First-principles data

In the lab, VN (Fm-3m) shows a Debye temperature of 420 K (calorimetric). HSE06+D3 gives rock-salt VN (Fm-3m) a Debye temp. of 933 K.

DFT-PBEsol predicts that Sc2Al2GeO8 (C2/m) has a conduction-band effective mass of 0.56 m_0.

r2SCAN+rVV10 predicts that AgAuRu2Se5 (silver gold ruthenium selenide) (No. 29) has a theoretical density of 9.07 g/cm^3, an energy above the convex hull of competing phases of 65 meV per atom, an E_coh per atom of 4.10 eV per atom and an electronic DOS g(EF) of 0.16 per eV per atom.

DFT-r2SCAN predicts that Sc6Mg7 (R-3m) has an interband contribution to ε2 at 3 eV of 7.7 and an interband contribution to ε2 at 5 eV of 6.5.

r2SCAN+U shifted to the HSE06 gap gives M-type hexaferrite BaFe12O19 a n(0) of 2.28, an ε∞ of 5.18, a n(589 nm) of 2.41, an optical anisotropy Δn in the long-wavelength limit of 0.085, a birefringence Δn at 589 nm of 0.098 and a Vd of 12.

DFT-r2SCAN gives LaIn(AsO4)2 (No. 82) (remark: signs depend on the cell's orientation) a piezoelectric charge coefficient d14 of -6.6 pC/N, a piezoelectric charge coefficient d15 of 43.8 pC/N, a piezoelectric charge coefficient d31 of 13.2 pC/N and a piezoelectric charge coefficient d36 of -5.9 pC/N.

optB88-vdW predicts that SnHg5Se5Te (No. 156) has a density of electronic states g(E) within roughly 0.4 eV on either side of the Fermi level of 0.361 states/eV per atom.

DFT-r2SCAN gives a NbPd3/Ge(111) Schottky contact a specific interface energy γi of 0.18 J/m².

Boltzmann equation in r2SCAN gives SrSc2S4 (Pnma) a r2SCAN coherence fraction κC/(κP + κC) at 300 K of 8.67 %, a highest-to-lowest directional ratio of lattice thermal conductivity κl at 300 K obtained by solving the BTE with r2SCAN force constants of 2.18, a lattice thermal conductivity along the least conductive direction at 300 K (BTE, r2SCAN) of 2.71 W m⁻¹ K⁻¹, a mean fractional phonon linewidth ⟨Γ/ω⟩ at T = 300 K from r²SCAN of 1.4 % and a κl,avg (300 K, phonon BTE, r2SCAN) of 3.79 W m⁻¹ K⁻¹.

r2SCAN+rVV10 predicts that C9H12O3S (No. 4) has a distance between the nearest hydrogen and oxygen atoms of 0.98 Å, a distance between the nearest carbon and hydrogen atoms of 1.08 Å, a distance between the nearest carbon and oxygen atoms of 1.22 Å, a C–C nearest-neighbor distance of 1.37 Å and a distance between the nearest carbon and sulfur atoms of 1.72 Å.

DFT-r2SCAN gives LiCd2GaS4 (I-42m) a VB1–VB2 splitting of 0.00 eV.

DFT-r2SCAN predicts that Y4Zr3O12 (yttrium zirconium oxide) (No. 2) (at 600 K) has a lattice heat conductivity of 3.4 W m⁻¹ K⁻¹, an isotopically pure κph of 3.4 W m⁻¹ K⁻¹, a lattice thermal conductivity including grain-boundary scattering (100 nm grains) of 2.8 W m⁻¹ K⁻¹, a phononic thermal diffusivity of 1.2 mm²/s, a CV of 2.92 MJ/(m³ K) and a heat-capacity-weighted anharmonic phonon linewidth as a percentage of frequency of 4.6.

DD-r2SCANH gives K3TaSeTe3 (No. 160) (+2.4% uniaxial strain along [1-100], other dimensions held) a theoretical band-gap energy of 2.82 eV.

r2SCAN+U predicts that Mg2FeO2(BO3) (Pbam) has a total magnetic moment per atom of 0.00 μ_B/atom.

r2SCAN+rVV10 predicts that VTe5 (vanadium telluride) (No. 63) has an absolute local spin moment on V including SOC of 1.63 μB.

DFT-r2SCAN gives CdGa4P4S (No. 160) (at 300 K) a percentage ratio of third-order to harmonic forces under classical thermal sampling of 16, a 100 × τ_4ph⁻¹/τ_total⁻¹ for heat-carrying modes of 15 and a wave-like tunneling share of κL in percent of 0.00.

DFT-r2SCAN predicts that EuRhIr (Imma) has a formation energy per atom of -0.55 eV per atom.

r2SCAN+rVV10 shifted to the HSE06 gap gives C18H24CuN12O10V2 (P-1) a direct absorption onset at α = 1 μm⁻¹ of 4.31 eV, a theoretical blueshift of the absorption onset from the bandgap of 0.05 eV, a direct absorption onset at α = 10 μm⁻¹ of 5.24 eV, an α at 589 nm (direct transitions only) of 0.00 per μm and a limiting efficiency of a 0.5-micrometre-thick solar cell based on the direct absorption spectrum of 0.0 %.

DFT-r2SCAN predicts that ScAg3Zn4 (P4/mmm) has a per-atom electron population of the occupied Sc(3d) states of 2.4, an EF-referenced center of mass of the occupied Sc 3d partial DOS of -1.66 eV, a per-atom electron population of the occupied Ag(4d) states of 9.8, an EF-referenced center of mass of the occupied Ag 4d partial DOS of -5.28 eV, a per-atom electron population of the occupied Zn(3d) states of 10 and an EF-referenced center of mass of the occupied Zn 3d partial DOS of -7.66 eV.

r2SCAN+U+rVV10 predicts that RbCuAuCl6 (rubidium copper gold chloride) (No. 1) has a theoretical minimum direct band gap of 1.61 eV and a theoretical electronic band gap Eg with SOC included of 1.42 eV.

DFT-r2SCAN predicts that BaZnGaGe2 (barium zinc gallium germanide) (No. 119) has a Drude plasma energy ħΩ_p of 4.25 eV, an RMS Fermi velocity of 8.79 ×10⁵ m/s, a ρ·λ of 25.2 ×10⁻¹⁶ Ω m², a lowest Drude plasma frequency of 2.04 eV, a maximum plasma frequency of 5.01 eV and a ρλ along the most favorable axis of 18.7 ×10⁻¹⁶ Ω m².

DFT-r2SCAN gives LaCuHf2N4 (lanthanum copper hafnium nitride) (No. 63) (at 600 K) a heat-carrier mean free path (median) of 7.2 nm, a median phonon group velocity (heat-carrying modes) of 2.8 km s⁻¹ and a τ_median of heat-conducting phonons of 2.8 ps.

DFT-r2SCAN gives YScSb (P4/nmm) a ρλ along the worst axis of 57.8 ×10⁻¹⁶ Ω m² and a spin polarization P of the electric current of 3 %.

DFT-r2SCAN gives RbLi3S2 (C2/m) (+1.5% biaxial strain in the (100) plane) an energy difference ΔE with respect to the unstrained lattice of 0.952 meV per atom and an average in-plane stress (tensile positive) of 0.742 GPa.

CAM-B3LYP+SOC predicts that HgZn3Se2Te2 (No. 160) (+2% uniaxial strain along [1-100]) has a theoretical minimum vertical band gap of 2.432 eV, an energy difference ΔE with respect to the unstrained lattice of 2.196 meV per atom and a σ_uniaxial (tensile > 0) of 1.289 GPa.

r2SCAN+rVV10 shifted to the HSE06 gap predicts that K2PdICl3 (No. 38) has a theoretical blueshift of the absorption onset from the bandgap of 0.95 eV, a direct absorption onset at α = 10 μm⁻¹ of 3.24 eV, an α at 589 nm (direct transitions only) of 0.012 per μm and a limiting efficiency of a 0.5-micrometre-thick solar cell based on the direct absorption spectrum of 5.2 %.

DFT-r2SCAN gives Ni9PdPt2 intermetallic (No. 123) a formation energy per atom of -0.05 eV per atom.

r2SCAN+rVV10 predicts that Ba2Y3Te6 (barium yttrium telluride) (No. 12) has a ρλ along the worst axis of 55.3 ×10⁻¹⁶ Ω m².

DFT-r2SCAN gives ScCo2Al intermetallic (No. 51) a spontaneous magnetization of 0.56 T and a spin polarization ratio at the Fermi level of -44 %.

Experimentally, Ca11InSb9 (Iba2) has a density of 4.38 g/cm³ (orthorhombic, X-ray density). r2SCAN+rVV10 predicts that Ca11InSb9 (calcium indium antimonide) (No. 45) has a hull distance of 0.0 meV per atom, an E_coh per atom of 3.66 eV per atom, a theoretical density of 4.43 g/cm^3 and a formation energy E_f calculated with spin–orbit coupling (SOC) of -1.172 eV per atom.

PET-OMAD-S (machine-learned potential) gives BaS2 (I4/mcm) (+1.5% biaxial strain in the (001) plane) an energy difference ΔE with respect to the unstrained lattice of 2.992 meV per atom and an average in-plane stress (tensile positive) of 1.190 GPa.

DFT-r2SCAN gives Ta4FeSi3 (I4/mcm) a ρλ along the worst axis of 42.8 ×10⁻¹⁶ Ω m² and a spin polarization P of the electric current of 7 %.